compound  symmetry  functional  result
Heusler YCu2In  Fm-3m  PBEsol  conventional cell volume (Z = 4) 279.5 Å³
α-BFO  -  r²SCAN  unit cell volume (hexagonal axes) 373.4 Å³; number of formula units Z 6; volume per atom 12.45 Å³
TiNbCoSi2  C2/m  r2SCAN+rVV10  cell volume V 275.2 Å³; number of formula units Z 4
WC-type NbN  P-6m2  PBEsol  unit cell volume (2 atoms) 21.67 Å³
ZnCuS2  P-4m2  PBEsol  volume of the conventional unit cell 72.08 Å³; number of formula units Z 1
Y2ScAlO6  R-3  PET-OMat-S (machine-learned potential)  volume of the conventional unit cell (hexagonal axes) 349.6 Å³; number of atoms in the cell 30
AuNbF6  Fm-3m  PBEsol  unit cell volume (Z = 4) 663.8 Å³
Nb4CN2  I4/mmm  PBEsol  unit cell volume (14 atoms) 166.9 Å³